Simulation summary

We ran PBEsol+DMFT on CoRuP2 in P2_1/m (uniaxial strain ε = -0.5% along [010]) and found that its electronic heat capacity coefficient γ is 2.900 mJ/(mol K²).
We ran DFT-r2SCAN on Yb2CrH6 in Fm-3m and found that its energy above hull is 20 meV/atom, its cohesive energy is 2.90 eV/atom, its states at Fermi level is 0.26 per eV per atom, its unenhanced Sommerfeld coefficient is 5.58 mJ/(mol K²), its density is 7.72 g/cm³ and its formation energy with spin-orbit coupling is -0.508 eV/atom.